Simulation summary

When Na2PtF6 (P321) is calculated with DFT (r2SCAN), the electron mass (along c) is 22 m_e.
We ran r2SCAN+rVV10 on monoclinic Ca₆AsP₂Br₃ (C2/m, #12) and found that its electron mass (along a) is 0.46 m_e, its electron mass (along b) is 0.46 m_e and its electron mass (normal to the ab plane) is 0.50 m_e.
We ran DFT (r2SCAN) on orthorhombic AcSbO₂Se (Cmcm, #63) and found that its electron mass (along c) is 0.34 m_e, its electron mass (along a) is 0.44 m_e and its electron mass (along b) is 2.1 m_e.
When monoclinic Na₂MnZr₂Se₆ (C2/m, #12) is calculated with r2SCAN+rVV10, the electron mass (along b) is 0.53 m_e, the electron mass (at 17° from the normal to the bc plane) is 0.87 m_e and the electron mass (at 17° from c) is 2.2 m_e.
We ran DFT (r2SCAN) on NaBa3Ir2O9 (P63/mmc) and found that its electron mass (in the ab plane) is 7.4 m_e and its electron mass (along c) is 47 m_e.
When monoclinic Y₂Si₄CN₆ (P2₁/c, #14) is calculated with DFT (r2SCAN), the electron mass (at 12° from a) is 1.1 m_e, the electron mass (along b) is 2.1 m_e and the electron mass (at 12° from the normal to the ab plane) is 4.0 m_e.
When CsNaMnCl4 (P21/m) is calculated with r2SCAN+U+rVV10, the electron mass (along b) is 0.53 m_e, the electron mass (normal to the bc plane) is 0.56 m_e and the electron mass (along c) is 0.67 m_e.
We ran DFT (r2SCAN) on tetragonal ordered Ba₀.₈Sr₀.₂F₂ (I4/m, #87) and found that its electron mass (in the ab plane) is 0.53 m_e and its electron mass (along c) is 0.52 m_e.
We ran r2SCAN+rVV10 on triclinic BaAg₂GeTe₃S (P1, #1) and found that its electron mass (at 24° from [111]) is 0.34 m_e, its electron mass (at 20° from [101]) is 0.49 m_e and its electron mass (along [1−1−1]) is 0.65 m_e.
When tetragonal BaPb₃Br₄F₄ (P4mm, #99) is calculated with DFT (r2SCAN), the electron mass (in the ab plane) is 0.53 m_e and the electron mass (along c) is 0.61 m_e.
When Zn3V2O8 (C2/c) is calculated with DFT (r2SCAN), the electron mass (at 9° from [101]) is 3.1 m_e, the electron mass (at 7° from [10−1]) is 3.5 m_e and the electron mass (along b) is 6.2 m_e.
We ran r2SCAN+rVV10 on monoclinic ordered MgSnAs₀.₅P₁.₅ (C2, #5) and found that its electron mass (at 18° from a) is 0.16 m_e, its electron mass (along b) is 0.17 m_e and its electron mass (at 18° from the normal to the ab plane) is 0.17 m_e.
When triclinic Zn₃Fe₉(PO₄)₈ (P-1, #2) is calculated with r2SCAN+U, the electron mass (at 21° from the normal to the ac plane) is 0.66 m_e, the electron mass (at 17° from [111]) is 0.68 m_e and the electron mass (at 25° from [10−1]) is 0.75 m_e.
When triclinic C₁₃H₁₅N₂O₅PS (P-1, #2) is calculated with r2SCAN+rVV10, the electron mass (at 7° from a) is 6.6 m_e and the electron mass (at 11° from the normal to the ac plane) is 19 m_e.
When C4H11ClSi (Pna21) is calculated with r2SCAN+rVV10, the electron mass (along c) is 0.60 m_e, the electron mass (along b) is 6.0 m_e and the electron mass (along a) is 7.0 m_e.
We ran r2SCAN+U on monoclinic Na₄CoO₃ (Cc, #9) and found that its electron mass (at 9° from the normal to the bc plane) is 0.55 m_e, its electron mass (along b) is 0.59 m_e and its electron mass (at 9° from c) is 0.64 m_e.
We ran r2SCAN+rVV10 on triclinic Sm(NH₂SO₃)₃·H₂O (P-1, #2) and found that its electron mass (at 5° from a) is 1.6 m_e, its electron mass (at 6° from c) is 2.8 m_e and its electron mass (at 5° from the normal to the ac plane) is 4.0 m_e.
We ran r2SCAN+rVV10 on tetragonal Ga₂TeSe₄ (I4/m, #87) and found that its electron mass (in the ab plane) is 0.25 m_e and its electron mass (along c) is 0.39 m_e.
We ran r2SCAN+rVV10 on C14H20N2O (P-1) and found that its electron mass (at 14° from a) is 1.9 m_e, its electron mass (at 4° from b) is 6.7 m_e and its electron mass (at 2° from the normal to the ab plane) is 15 m_e.
We ran DFT (r2SCAN) on orthorhombic AgF₂ (Cmce, #64) and found that its electron mass (along a) is 0.70 m_e, its electron mass (along c) is 7.9 m_e and its electron mass (along b) is 23 m_e.
When monoclinic CuInZrSe₃ (P2₁/m, #11) is calculated with DFT (r2SCAN), the electron mass (along b) is 0.44 m_e, the electron mass (at 4° from the normal to the bc plane) is 0.87 m_e and the electron mass (at 4° from c) is 1.2 m_e.
We ran DFT (r2SCAN) on tetragonal Li₂AgSbS₄ (I-4, #82) and found that its electron mass (in the ab plane) is 0.53 m_e and its electron mass (along c) is 0.64 m_e.
We ran r2SCAN+rVV10 on monoclinic Bi₃AsS₆ (P2₁/m, #11) and found that its electron mass (along b) is 0.14 m_e, its electron mass (at 9° from the normal to the ab plane) is 1.0 m_e and its electron mass (at 9° from a) is 1.2 m_e.
When orthorhombic YScCr₂O₈ (F222, #22) is calculated with r2SCAN+U, the electron mass (along a) is 2.4 m_e, the electron mass (along b) is 5.6 m_e and the electron mass (along c) is 6.0 m_e.
When monoclinic LiCoUS₃ (P2₁/m, #11) is calculated with DFT (r2SCAN), the electron mass (along b) is 4.3 m_e.
When LiFeO2 (Pna21) is calculated with r2SCAN+U, the electron mass (along c) is 14 m_e and the electron mass (along b) is 19 m_e.
When monoclinic Ca₃OTe₂ (C2/c, #15) is calculated with r2SCAN+rVV10, the electron mass (at 23° from the normal to the bc plane) is 0.59 m_e, the electron mass (along [10−1]) is 0.94 m_e and the electron mass (along b) is 3.1 m_e.
When BaAg2NiF6 (P21/c) is calculated with r2SCAN+U, the electron mass (along b) is 0.49 m_e, the electron mass (at 11° from [10−1]) is 0.51 m_e and the electron mass (at 24° from [101]) is 0.54 m_e.
When monoclinic ordered K₁.₅Na₀.₅PuO₃ (C2/c, #15) is calculated with DFT (r2SCAN), the electron mass (along b) is 4.5 m_e and the electron mass (along a) is 9.2 m_e.
We ran r2SCAN+rVV10 on orthorhombic Li(NH₃)I (Cmc2₁, #36) and found that its electron mass (along b) is 0.36 m_e, its electron mass (along c) is 0.41 m_e and its electron mass (along a) is 0.43 m_e.
We ran r2SCAN+rVV10 on monoclinic C₁₅H₁₅F₃O (P2₁, #4) and found that its electron mass (along b) is 1.0 m_e.
When monoclinic Zr₂NiPdSn₂ (Pm, #6) is calculated with DFT (r2SCAN), the electron mass (at 20° from the normal to the bc plane) is 0.46 m_e, the electron mass (along b) is 0.83 m_e and the electron mass (at 5° from [10−1]) is 0.86 m_e.